Q: What does r2SCAN give for B3MoY(100) (#11)?
A: The surface formation energy is 2.36 J/m^2.

Q: What does r2SCAN+rVV10 give for the (001) surface of RbBaTaS4 (Pnma) (ending in Ba over 2 S)?
A: The surface formation energy is 0.36 J/m^2.

Task: estimate the r2SCAN result for NbSnTi2(001) (#63) (thickness t = 9.4 Å).
Answer: surface formation energy 1.84 J/m^2

Task: estimate the PBEsol result for alpha-Na2O4U(100) (thickness t = 11.4 Å).
Answer: surface formation energy 0.52 J/m^2

Q: What does r2SCAN give for La2O3(111) (#62)?
A: The surface formation energy is 0.82 J/m^2.

Task: estimate the r2SCAN+SOC result for D019 SnTi3(10-10) (#194) (thickness t = 15.2 Å) (remark: doubtful: it includes the strain energy of another functional's geometry).
Answer: surface formation energy 1.66 J/m^2

Task: estimate the r2SCAN result for the (110) surface of Ba5Ir6O18 (Im-3) (remark: perhaps lowered by a distortion).
Answer: surface formation energy 0.90 J/m^2

Q: What does r2SCAN give for CdEr4Pt(100) (#216)?
A: The surface formation energy is 1.28 J/m^2.

Task: estimate the r2SCAN result for As16Be8Sn7Zr(103) (#82) (remark: may be polar).
Answer: surface formation energy 0.90 J/m^2

Task: estimate the r2SCAN result for PdS(102) (#131).
Answer: surface formation energy 0.87 J/m^2

Task: estimate the r2SCAN result for TiV5(1-11) (#2).
Answer: surface formation energy 2.46 J/m^2

Task: estimate the PET-MAD-S 1.6 (machine-learned potential) result for As2CdGeRb(010) (#2) (thickness t = 15.6 Å).
Answer: surface formation energy 0.32 J/m^2

Q: What does HSE06 give for CHf2In2Ti4(101) (#139) (thickness t = 9.8 Å) (remark: doubtful: it includes the strain energy of another functional's geometry)?
A: The surface formation energy is 1.75 J/m^2.

Q: What does r2SCAN give for the (01-12) surface of Sm2TaC2N (P-3m1)?
A: The surface formation energy is 0.93 J/m^2.

Q: What does r2SCAN give for GaMg3N(100) (#221)?
A: The surface formation energy is 0.86 J/m^2.

Task: estimate the r2SCAN result for Ge3Ta5(310) (#140).
Answer: surface formation energy 2.24 J/m^2

Task: estimate the r2SCAN result for La2O10RbTaTi2(110) (#99).
Answer: surface formation energy 1.23 J/m^2

Q: What does PBEsol give for KO2Tl(11-20) (#166) (thickness t = 6.9 Å)?
A: The surface formation energy is 0.62 J/m^2.

Q: What does r2SCAN give for the (001) surface of YTiAs (P4/nmm) (ending in Y over As)?
A: The surface formation energy is 1.01 J/m^2.

Task: estimate the r2SCAN+rVV10 result for AgInMg2Se4(010) (#8) (thickness t = 8.5 Å).
Answer: surface formation energy 0.50 J/m^2

Q: What does r2SCAN give for Pd2Si2Yb(101) (#139) (outermost layer a half layer of Yb, subsurface Pd)?
A: The surface formation energy is 1.44 J/m^2.

Q: What does r2SCAN give for BeS4Zn3(102) (#121)?
A: The surface formation energy is 0.57 J/m^2.

Task: estimate the r2SCAN result for the (0001) surface of Ni10Cu8O (P-3m1).
Answer: surface formation energy 0.75 J/m^2

Task: estimate the PET-MAD-S 1.6 (machine-learned potential) result for AsCaMgSbSr(100) (#36) (thickness t = 9.0 Å).
Answer: surface formation energy 0.90 J/m^2